DFT results

## (120)-oriented BaLaGaO<sub>4</sub> surface (P2<sub>1</sub>2<sub>1</sub>2<sub>1</sub>)
r2SCAN results
surface formation energy: 1.01 J m-2

## (001)-oriented YSiH surface (Cmcm)
r2SCAN results
surface formation energy: 1.14 J m-2

## (121)-oriented SrZnSnSe<sub>4</sub> surface (Fdd2)
r2SCAN+rVV10 results
surface formation energy: 0.55 J m-2

## (100)-oriented CaCu<sub>2</sub>As<sub>2</sub> surface (P4/nmm), slab thickness = 4.1 Å
SevenNet-0 (machine-learned potential) results
surface formation energy: 0.58 J m-2

## (211)-oriented B2 NiGa surface (Pm-3m), spin-unpolarized
r2SCAN results
surface formation energy: 1.38 J m-2

## Co5Sn7 (I4mm), (110) surface, ending in half a plane of Sn over Sn
r2SCAN results
surface formation energy: 1.01 J m-2

## (001)-oriented NbV<sub>2</sub>Ga<sub>2</sub> surface (C2/m), slab thickness = 9.7 Å
PET-OMat-S (machine-learned potential) results
surface formation energy: 2.23 J m-2

## Ga4Zr3O12 (C2/m), (201) surface
r2SCAN results
surface formation energy: 0.99 J m-2

## (11-20)-oriented SrHSBr surface (P6<sub>3</sub>mc), slab thickness = 11.7 Å
PBEsol results
surface formation energy: 0.31 J m-2

## (001)-oriented PbAl<sub>9</sub>P<sub>9</sub>Te<sub>2</sub>S<sub>36</sub> surface (P1)
r2SCAN+rVV10 results
surface formation energy: 0.14 J m-2

## (10-1)-oriented Ti<sub>6</sub>C<sub>5</sub> surface (C2/m), outermost layer Ti, subsurface Ti<sub>4</sub>C<sub>5</sub>
r2SCAN results
surface formation energy: 2.02 J m-2

## (110)-oriented MgPd<sub>5</sub>Al<sub>4</sub> surface (P4/mmm), slab thickness = 8.6 Å
HSE06 results
remark: doubtful: it includes the strain energy of another functional's geometry
surface formation energy: 1.31 J m-2

## (11-20)-oriented RbZnP surface (P-6m2), slab thickness = 12.2 Å
r2SCAN+D3(BJ) results
surface formation energy: 0.61 J m-2

## (011)-oriented yttrium disilicate surface (P2<sub>1</sub>/m)
r2SCAN results
surface formation energy: 1.17 J m-2

## (112)-oriented Ni<sub>9</sub>Pt surface (I4/mmm)
r2SCAN results
surface formation energy: 1.76 J m-2

## (10-11)-oriented RhPt surface (R-3m), slab thickness = 9.4 Å
r2SCAN+SOC results
remark: doubtful: it includes the strain energy of another functional's geometry
surface formation energy: 2.15 J m-2

## (102)-oriented sodium niobate surface (Pna2<sub>1</sub>)
r2SCAN results
surface formation energy: 1.12 J m-2

## (11-1)-oriented Ca<sub>3</sub>CoMnO<sub>6</sub> surface (C2/c)
r2SCAN+U+rVV10 results
surface formation energy: 1.35 J m-2

## (0001)-oriented GdZnIn surface (P6<sub>3</sub>/mmc)
r2SCAN results
surface formation energy: 1.07 J m-2

## (131)-oriented tantalum monoboride surface (Cmcm)
PBEsol results
surface formation energy: 3.80 J m-2

## (10-2)-oriented δ-yttrium sulfide surface, outermost layer S, subsurface S and 2 S
r2SCAN results
surface formation energy: 0.48 J m-2

## (112)-oriented Sr<sub>2</sub>ZnMoO<sub>6</sub> surface (I4/m), outermost layer 2 O, subsurface O
r2SCAN results
surface formation energy: 0.97 J m-2

## (112)-oriented Ca<sub>5</sub>Hg<sub>3</sub> surface (I4/mcm)
r2SCAN results
surface formation energy: 0.60 J m-2

## (001)-oriented Ba<sub>4</sub>GaO surface (P2<sub>1</sub>/m), outermost layer BaO, subsurface Ba
r2SCAN results
surface formation energy: 0.37 J m-2